DFT results

Formula	Space group	Theory	Result
MgTaB₄	Immm	r2SCAN	Ta 5d electron count per atom (filled states) 3.9; occupied Ta 5d band center relative to the Fermi level -3.83 eV; B 2p electron count per atom (filled states) 2.7; occupied B 2p band center relative to the Fermi level -4.95 eV
Fe₄Ti₂O₉	P1	r2SCAN+U	Fe 3d electron count per atom (filled states) 5.9; Fe 3d-band center vs. VBM (occupied states) -5.34 eV; Ti 3d electron count per atom (filled states) 1.9; Ti 3d-band center vs. VBM (occupied states) -5.06 eV; O 2p electron count per atom (filled states) 5.1; O 2p-band center vs. VBM (occupied states) -4.47 eV